Pb5Sn3 [#215] was studied in PET-MAD-S 1.6 (machine-learned potential), where its unit cell volume (8 atoms) equals 312.3 Å³ and its volume per atom equals 39.04 Å³.
Ba3SiS4O [#160] was studied in r²SCAN, where its unit cell volume (hexagonal axes) equals 757.7 Å³ and its number of formula units Z equals 3.
w-BN [P63mc] was studied in r²SCAN, where its unit cell volume equals 23.66 Å³ and its number of atoms in the cell equals 4.
Within HSE06, BeAl2O4 [Pnma] is found to have a unit cell volume (Z = 4) of 226.8 Å³.
Within GGA-PBEsol, SrCaAg2Ni2Si4 [C222] is found to have a unit cell volume of 344.5 Å³, a number of formula units Z of 2 and a volume per atom of 17.23 Å³.
MoRe2S4Se2 [#187] was studied in rVV10, where its unit cell volume equals 183.1 Å³ and its number of formula units Z equals 1.
W3TaN4 [#38] was studied in PET-OMAD-S (machine-learned potential), where its unit cell volume equals 164.0 Å³, its number of formula units Z equals 2 and its volume per atom equals 10.25 Å³.
Within r²SCAN, TiNb2HfO8 [#35] is found to have a unit cell volume of 282.4 Å³ and a number of formula units Z of 2.
GaNi4Ti [#216] was studied in r²SCAN, where its unit cell volume equals 286.4 Å³ and its number of atoms in the cell equals 24.
Within r²SCAN, chalcopyrite zinc silicon arsenide [#122] is found to have a unit cell volume (16 atoms) of 343.4 Å³.
Within r²SCAN, tin(IV) selenide [#122] is found to have a unit cell volume (Z = 4) of 389.9 Å³.
Pr3Th5As8 [R-3m] was studied in r²SCAN, where its unit cell volume (hexagonal axes, Z = 3) equals 1321 Å³.
Cd3ZnS4 [#1] was studied in Stillinger-Weber (force field), where its unit cell volume (8 atoms) equals 188.1 Å³ and its volume per atom equals 23.51 Å³.
Within r²SCAN, Ga2NSb [#156] is found to have a unit cell volume of 151.4 Å³, a number of atoms in the cell of 8 and a volume per atom of 18.93 Å³.
Within GGA-PBEsol, CsKSe [R-3m] is found to have a unit cell volume (hexagonal axes, Z = 6) of 758.4 Å³.
Within r2SCAN+rVV10, MgP2O6 [C2/c] is found to have a unit cell volume (72 atoms) of 832.3 Å³ and a volume per atom of 11.56 Å³.